Formula & Space group & Case & Functional & Result \\
\hline
Ga3Sn2 & R-3m, rhombohedral & - & r2SCAN & CIE 1976 lightness 96; a* coordinate in CIELAB color space 0.00; b* (CIELAB color) 0.00; CIELAB chroma C* 0.00 \\
TmCuIn & P-62m, hexagonal & - & r2SCAN & stiffness coefficient c11 153 GPa; stiffness coefficient c12 41.5 GPa; stiffness coefficient c13 76.5 GPa; stiffness coefficient c33 103 GPa; stiffness coefficient c44 73.8 GPa \\
EuNb2V2 & I4/mmm, tetragonal & - & r2SCAN & formation enthalpy 0.32 eV per atom \\
SrSnS2 & P21/c, monoclinic & T/K = 300 & r²SCAN+rVV10 & κ_ph ∥ a 2.7 W/(m·K); κ_L,b 1.6 W/(m·K); lattice thermal conductivity along the c axis 2.8 W/(m·K) \\